Computed values

Within HSE06, C7H6CuN4 (Cmcm) is found to have a calculated band gap of 3.8 eV.

BiCuHf2N4 (Cmcm) was studied in HSE06, where its calculated E_g^dir equals 1.345 eV.

Within r2SCAN+U, CaCr2O2(PO4)2 (Fddd) is found to have a volume of 11 Å³/atom.

SrIrSi (P4/nmm) was studied in r2SCAN+SOC, where its volume equals 25 Å³/atom.

Na hopping between interstitial positions in zinc-blende BAs (q = +1) was studied in HSE06 (remark: this method missed its lab check), where its activation energy for 3D migration equals 1.99 eV.

the hexagonal CaIn2P2(0001)/orthorhombic BiF3(101) interface was studied in r2SCAN+rVV10 with HSE06 band edges, where its valence-band offset (CaIn2P2 minus BiF3) equals 4.51 eV.

KSbTe2S6 (R3) was studied in HSE06, where its calculated band gap equals 1.6 eV.

Within HSE06, KBaCoH6 (F-43m) is found to have a calculated largest eigenvalue gap in the neighborhood of the Fermi level of 4.293 eV and a calculated gap between the highest occupied and lowest unoccupied levels of 4.293 eV.

BaTiP2 (P4/nmm) was studied in r2SCAN, where its volume equals 26 Å³/atom.

MnTiTaO6 (P42nm) was studied in r2SCAN+U, where its electric field gradient V_zz at Mn equals -9.14 ×10²¹ V/m², its EFG asymmetry parameter η at the Mn site equals 0.25, its magnitude of the Mn quadrupole coupling constant equals 72.9 MHz, its highest-frequency Mn NQR line equals 21.6 MHz, its electric field gradient V_zz at Ti equals 3.79 ×10²¹ V/m² and its EFG asymmetry parameter η at the Ti site equals 0.93.

ScCoP (P21/m) was studied in r2SCAN, where its total magnetic moment per atom equals 0.3 Bohr magnetons per atom.

Within r2SCAN, SrCuAs (P63/mmc) is found to have an in-plane electron effective mass m*_ab of 0.51 m₀ and a m_e*[001] of 2.8 m₀.